First-principles data

According to r²SCAN with HSE06's shift, amorphous Ge–As–Te–Se (13 at.% Ge, 8 at.% As, 72 at.% Te and 7 at.% Se) (remark: a learned potential made the glass; this method failed a lab check: Tauc gap, between like materials) has a calculated Tauc gap energy ET of 0.584 eV.

At the r²SCAN+U level, monoclinic Li₂V₂P₃O₁₂ shows a μ_0M_s of 0.16 T.

At the r²SCAN level, the neutral H vacancy in LiH₂C₅O₄ (space group P1̄) (under H-rich conditions, 2i site with fractional coordinates 0.35, 0.44, 0.33) shows a formation energy E_f of 2.54 eV.

At the r²SCAN level, PtNiMo (space group Imm2) shows a real part of the dielectric function at 633 nm of 2.7 and an imaginary permittivity ε″ at 633 nm of 36.

According to r²SCAN+SOC, KHC₄O₄F₂ (space group Pbcm) has a magnitude of the valence-band spin splitting of 0.00 meV, a k-linear spin-splitting coefficient of the valence band of 0.00 eV Å, a spin splitting of the conduction band of 0.00 meV and a conduction band spin splitting parameter αc of 0.00 eV Å.

According to r²SCAN+rVV10, the ZnAgPS₄(301) surface (space group I4̄) has an E_surf of 0.44 J/m².

At the r²SCAN level, AlNbMn₂ (space group P4/mmm) shows a g(EF) of 0.54 per eV per atom.

According to Boltzmann equation in PET-MAD, on a structure that the potential relaxed and DFT didn't, BeKHCl₂ (space group Pnma) (temperature: 300) has a phonon ⟨Γ/ω⟩ at 300 K (MLIP, BTE) of 8.17 %.

According to r²SCAN+rVV10, SnGe3Te4 (space group Pmmm) has an elastic stiffness C44 of 19.9 GPa, an elastic stiffness C55 of 79.8 GPa and an elastic stiffness C66 of 26.6 GPa.

At the HSE06 level, a defect pair of an interstitial F atom and an In-for-Hf substitution in monoclinic hafnia (space group P2₁/c) (remark: In_Hf–F_i can rearrange into a lower defect) shows a total magnetisation (charge state -2) of 0 μB.

At the r²SCAN+rVV10 shifted to the HSE06 gap level, Sr2MgAsP (space group Cmc21) shows a calculated absorption edge offset above Eg of 0.26 eV, a lowest photon energy with direct absorption coefficient α_dir ≥ 10 μm⁻¹ of 2.76 eV, a direct absorption coefficient at 589 nm of 0.00 per μm and a photovoltaic efficiency limit of a 0.5 μm film from direct optical transitions of 15.4 %.

According to r²SCAN with HSE06 band edges, Pr on Sr's site in SrGeTeO6 (space group P312) (in the growth that favours it most) (remark: further charges may be stable) has a ΔEf(q = +1) with the Fermi energy at the VBM of -3.18 eV and a ΔEf(q = -1) with the Fermi energy at the VBM of 6.31 eV.

According to r²SCAN, MoYF₆ (space group R3̄) has a largest atom-resolved magnetic moment of 1.73 μB, a μ_0M_s of 0.00 T and an E(lowest non-FM order) − E(FM) of -2 meV per magnetic atom.

At the r²SCAN level, IrAgO₄ (space group P1̄) shows an abs(m_spin) on Ir (SOC) of 0.42 μB.

At the r²SCAN level, ScKSeS (space group R3m) (at a temperature of 300 K) shows a Λ_median of heat-carrying phonons of 15 nm, a median heat-carrier speed of 2.5 km s⁻¹ and a median lifetime of heat-carrying phonons of 6.0 ps.

At the r²SCAN+U level, FeCuAg₂O₄ (space group P2/m) (at a temperature of 600 K) shows a Λ_median of heat-carrying phonons of 19 nm, a median heat-carrier speed of 3.7 km s⁻¹ and a median lifetime of heat-carrying phonons of 6.7 ps.

At the r²SCAN level, AlSc₃Ge₂ (space group Immm) shows a Ge 4p orbital occupancy per atom of 3.3 and a centroid of the occupied Ge 4p PDOS (EF = 0) of -2.67 eV.

At the r²SCAN50 level, InAuGeSe₄ (space group I4̄) shows a calculated bandgap of 3.68 eV.

At the HSE06 level, a defect pair of an interstitial O atom and a B-for-Ge substitution in zinc-blende SiGe (space group F4̄3m) (ordered alloy phase) shows a pair binding energy for Fermi level at the valence band maximum (positive = bound) of 0.81 eV, a pair binding energy for Fermi level in the middle of the gap (positive = bound) of 0.81 eV, a pair binding energy for Fermi level at the conduction band minimum (positive = bound) of 0.81 eV and a pair binding energy for neutral pair from neutral constituents (positive = bound) of 0.81 eV.

At the HSE06+SOC level, valence-band holes in calcium gallate (space group Pna2₁) (remark: The holes are so heavy that they may hop rather than move in bands, which the calculation assumes) shows a max. power factor/τ (T = 300 K) of 6.0 ×10¹⁰ W/(m K² s), a max. power factor/τ (T = 600 K) of 6.1 ×10¹⁰ W/(m K² s) and a max. power factor/τ (T = 900 K) of 5.9 ×10¹⁰ W/(m K² s).

At the r²SCAN level, Ti3WMn2 (space group P4/mmm) shows an elastic stiffness C11 of 153 GPa, an elastic stiffness C12 of 74.9 GPa, an elastic stiffness C13 of 74.0 GPa, an elastic stiffness C33 of 196 GPa, an elastic stiffness C44 of 52.4 GPa and an elastic stiffness C66 of 73.2 GPa.

According to r²SCAN+SOC, Y substituting for Ca in BaCaS2 (space group P63/mmc) (1 in 8) has a calculated largest gap near EF of 2.321 eV and a calculated highest occupied to lowest unoccupied eigenvalue gap of 0.000 eV.

According to HSE06, the AlIn₃Sb₄(210) surface (space group P4̄3m) (Sb termination above InAl, from the bulk band edges) has a surface electron affinity χ of 3.75 eV.

According to r²SCAN+rVV10, MgBiAgTe₃ (space group P2₁/m) has a partial DOS of Ag 4d states at EF per eV and Ag atom of 0.011, a partial DOS of Bi 6s states at EF per eV and Bi atom of 0.00, a partial DOS of Bi 6p states at EF per eV and Bi atom of 0.009, a partial DOS of Te 5s states at EF per eV and Te atom of 0.00 and a partial DOS of Te 5p states at EF per eV and Te atom of 0.014.